Simulation summary

PdIr2Y3 (space group Cmmm) by r²SCAN -> volume of the conventional unit cell 244.3 Å³, number of atoms in the cell 12
Al2SiTe (space group I-42d) by PBEsol -> volume of the conventional unit cell (Z = 4) 418.8 Å³
BeSrSi (space group P63/mmc) by r²SCAN+rVV10 -> volume of the conventional unit cell 128.7 Å³, number of formula units Z 2, volume per atom 21.45 Å³
PdAgLiO2 (space group Imm2) by SevenNet-0 (machine-learned potential) -> volume of the conventional unit cell (10 atoms) 127.6 Å³
Ni4Zr3SiGe3 (space group Imm2) by SG4 -> volume of the conventional unit cell (22 atoms) 320.3 Å³
K2AgCuCl4 (space group Imma) by r²SCAN+rVV10 -> volume of the conventional unit cell 825.9 Å³, number of atoms in the cell 32
CuAg3I4 (space group P-43m) by PBE+D3 -> volume of the conventional unit cell 265.4 Å³, number of formula units Z 1
Ta2HfC2Si (space group P-3m1) by MACE-MPA-0 (machine-learned potential) -> volume of the conventional unit cell (6 atoms) 81.60 Å³, volume per atom 13.60 Å³
Cd2MgBi2I3Br9 (space group P31m) by HSEsol -> volume of the conventional unit cell (Z = 1) 574.1 Å³
Ga2In2AsSb3 (space group R3m) by PBE+D3(BJ) -> volume of the conventional unit cell (hexagonal axes) 734.7 Å³, number of formula units Z 3, volume per atom 30.61 Å³
ZnAs (space group Pbca) by OFR2 -> volume of the conventional unit cell (16 atoms) 304.0 Å³, volume per atom 19.00 Å³
MgZrPd6 (space group P4/mmm) by r²SCAN -> volume of the conventional unit cell (Z = 1) 125.0 Å³
CoSbTe (space group P2/m) by r²SCAN+rVV10 -> volume of the conventional unit cell 124.3 Å³, number of atoms in the cell 6
AlHf2C (space group R3m) by HSE06 -> volume of the conventional unit cell (hexagonal axes) 199.5 Å³, number of formula units Z 3, volume per atom 16.63 Å³
Ni5As5Te3 (space group C2/m) by r²SCAN -> volume of the conventional unit cell (52 atoms) 1048 Å³, volume per atom 20.16 Å³
Zr2I5Br (space group Amm2) by LDA -> volume of the conventional unit cell 545.5 Å³, number of formula units Z 2
InAgSTe (space group Cc) by HSE06 -> volume of the conventional unit cell 466.0 Å³, number of formula units Z 4
rock-salt ZrN (space group Fm-3m) by r²SCAN -> volume of the conventional unit cell 96.54 Å³, number of formula units Z 4
AlGa3N3P (space group P3m1) by PET-MAD-S 1.6 (machine-learned potential) -> volume of the conventional unit cell (Z = 2) 207.8 Å³
MoZrGe2Sb2 (space group P4mm) by PBEsol -> volume of the conventional unit cell 114.2 Å³, number of formula units Z 1
AgMg5Ca6 (space group Cmmm) by r²SCAN -> volume of the conventional unit cell (Z = 2) 724.3 Å³
TiAl3N4 (space group I4/mmm) by MEAM (force field) -> volume of the conventional unit cell (16 atoms) 144.2 Å³
Ni2Co3RuTa2 (space group Cmmm) by HSE06 -> volume of the conventional unit cell (16 atoms) 206.3 Å³, volume per atom 12.89 Å³
TiTaC2 (space group R-3m) by PBEsol -> volume of the conventional unit cell (hexagonal axes, Z = 3) 125.6 Å³
BiNa2RbIn3As (space group P3m1) by r²SCAN -> volume of the conventional unit cell (Z = 1) 278.3 Å³, volume per atom 34.79 Å³
InTe (space group R-3m) by PET-OMAD-S+D3(BJ) (machine-learned potential) -> volume of the conventional unit cell (hexagonal axes, Z = 6) 394.9 Å³
CuSO4·5H2O (space group P-1) by B3LYP -> volume of the conventional unit cell 384.3 Å³, number of formula units Z 2, volume per atom 9.150 Å³
Hf3Sr2S8 (space group C2/m) by PBEsol -> volume of the conventional unit cell 644.2 Å³, number of formula units Z 2
V26NbN27 (space group P-6m2) by r²SCAN -> volume of the conventional unit cell 463.9 Å³, number of atoms in the cell 54
RuTiK2C6 (space group Fm-3m) by r²SCAN+D3(BJ)-ATM -> volume of the conventional unit cell (Z = 4) 550.0 Å³
antiperovskite ZnMn3C (space group Pm-3m) by MACE-MPA-0 (machine-learned potential) -> volume of the conventional unit cell (5 atoms) 57.81 Å³
Ba3HfSn2O9 (space group P4/mmm) by r²SCAN -> volume of the conventional unit cell 213.6 Å³, number of atoms in the cell 15